Simulation summary

pyrite-type magnesium ditelluride by r2SCAN + SOC -> intrinsic thermopower at 900 K 381 μV/K
Ca6Sn2NF (Fm-3m, No. 225) by HSE06 + SOC -> intrinsic thermopower at room temperature -18 μV/K, intrinsic thermopower at 600 K -10 μV/K, intrinsic thermopower at 900 K -6 μV/K
Ba2AgBi (Fm-3m, No. 225) by HSE06 + SOC -> intrinsic thermopower at room temperature -49 μV/K, intrinsic thermopower at 600 K -37 μV/K, intrinsic thermopower at 900 K -21 μV/K
BiAsTe3 (P21/m, No. 11) by HSE06 + SOC -> Seebeck coeff. (intrinsic, 3rd most conductive direction, 300 K) -439 μV/K, Seebeck coeff. (intrinsic, 3rd most conductive direction, 600 K) -80 μV/K, Seebeck coeff. (intrinsic, 3rd most conductive direction, 900 K) -1 μV/K
Ti2Pt2InBi (I-42d, No. 122) by r2SCAN + SOC (remark: The undoped crystal's own electrons and holes change the coefficient by 10 μV/K or more up to 10¹⁸ per cm³ at 600 K and up to 10¹⁹ at 900 K, and the second set's often at heavier doping and lower temperature too. Those values hang on the gap, and on giving electrons and holes the same relaxation time) -> undoped a-axis Seebeck coefficient at 600 K 161 μV/K, undoped a-axis Seebeck coefficient at 900 K 149 μV/K, thermoelectric power of the undoped crystal parallel to the c axis at 600 K 358 μV/K, thermoelectric power of the undoped crystal parallel to the c axis at 900 K 292 μV/K
Sc2GeS4 (Pnma) by r2SCAN + SOC -> undoped a-axis Seebeck coefficient at 900 K -594 μV/K
1T-PtS2 (P-3m1) by HSE06 + SOC -> undoped a-axis Seebeck coefficient at 600 K -571 μV/K, undoped a-axis Seebeck coefficient at 900 K -330 μV/K, thermoelectric power of the undoped crystal parallel to the c axis at 900 K -153 μV/K
Zn5Te4Se (P3m1, No. 156) by r2SCAN + SOC (remark: The undoped crystal's own electrons and holes change the coefficient by 10 μV/K or more up to 10¹⁸ per cm³ at 900 K, and the second set's often at heavier doping and lower temperature too. Those values hang on the gap, and on giving electrons and holes the same relaxation time. r2SCAN usually makes a gap too narrow. HSE06 gives these bands a gap of 1.22 eV) -> intrinsic thermopower at 600 K -247 μV/K, intrinsic thermopower at 900 K -195 μV/K